Simulation summary

With r2SCAN+rVV10 with HSE06 band edges, we obtain for a GdTaO4 (11-1) [P2/c]/HfO2 (11-1) [P21/c] junction (remark: 4f levels left out) a valence band offset ΔEv (positive if lower in HfO2) of -0.52 eV and a conduction band offset ΔEc (positive if lower in HfO2) of -0.59 eV.
With r2SCAN+rVV10, we obtain for In3NbS6 [C2/m] a density ρ of 4.65 g/cc, an E_hull (compound itself excluded from the hull) of 133 meV per atom, a cohesive energy Ec of 4.10 eV atom⁻¹ and a DOS at EF of 0.19 per eV per atom.
With r2SCAN+U, we obtain for LiMnVO4 [Cmcm] (at 300 K) a lattice thermal conductivity of 6.2 W/(m K), a monoisotopic lattice thermal conductivity of 6.2 W/(m K), a phonon thermal conductivity for a grain size of 100 nm of 4.6 W/(m K), a lattice component of thermal diffusivity of 2.2 mm²/s, a constant-volume heat capacity of 2.75 MJ/(m³ K) and a Cv-weighted anharmonic phonon linewidth as % of frequency of 4.2.
With DFT-r2SCAN, we obtain for TaFeIrZn [F-43m, no. 216] a DOS(EF) (with SOC) of 0.68 per eV per atom and a cohesive energy with SOC of 5.32 eV atom⁻¹.
When SiO2 (quartz, P3121) is measured, the refractive index is 1.555 (average index). When SiO2 (α-quartz, P3121) is measured, the exciton binding energy is 0.6 eV (single crystal, approximate, absorption edge minus first exciton peak). Calculations on SiO2 (silicon(IV) oxide) [I-4, no. 82] with HSE06+BSE yield an EB of the lowest-lying direct exciton of 1.525 eV and a BSE refractive index at 589 nm of 1.471.
With RPBE, we obtain for LaRu4P12 [Im-3] a net magnetization of 0.0 μB/atom.
Calculations on a Pr-for-Ga substitution in Ga2GeSe [I-42d, no. 122] with DFT-HSE06 (remark: 4f levels left out) yield a transition level ε(+/2+) measured from the VBM of 0.36 eV, a transition level ε(+/2+) measured down from the CBM of 0.84 eV, a transition level ε(0/+) measured from the VBM of 0.37 eV and a transition level ε(0/+) measured down from the CBM of 0.83 eV.
With r2SCAN+rVV10, we obtain for amorphous Y39Hf31Al30 oxide (remark: a learned potential made the glass; this method failed its lab check; its conductivities tend to be low) a κAF(100 K) of 0.414 W/(m K), a κAF(150 K) of 0.584 W/(m K), a κAF(200 K) of 0.710 W/(m K), a κAF(250 K) of 0.800 W/(m K), a κAF(400 K) of 0.945 W/(m K) and a κAF(500 K) of 0.990 W/(m K).